Calculated properties

Compound & Space group & Theory & Result \\
\hline
Li4Zn4As3P & P-43m & LDA & cell volume V (12 atoms) 190.1 Å³ \\
C18H14N8 & P-1 & r2SCAN+rVV10 & cell volume V 386.8 Å³; number of formula units Z 1 \\
MgScPt2Ga2 & P-3m1 & PET-MAD-S 1.6 (machine-learned potential) & cell volume V (6 atoms) 99.50 Å³; volume per atom 16.58 Å³ \\
monoclinic In$_{2}$GaP$_{2}$As & No. 8 & r2SCAN & cell volume V (Z = 2) 295.7 Å³ \\
Sc4CoRu3C8 & I-42m & PET-OMAD-S (machine-learned potential) & cell volume V (Z = 2) 353.8 Å³; volume per atom 11.06 Å³ \\
orthorhombic Ga$_{4}$PAs$_{2}$Sb & No. 25 & vdW-DF & cell volume V 209.8 Å³; number of formula units Z 1; volume per atom 26.22 Å³ \\
monoclinic Ra$_{5}$O(O$_{2}$)F$_{6}$ & No. 8 & r2SCAN+rVV10 & cell volume V 579.6 Å³; number of atoms in the cell 28 \\
monoclinic InB & No. 4 & r2SCAN & cell volume V 843.4 Å³; number of atoms in the cell 48 \\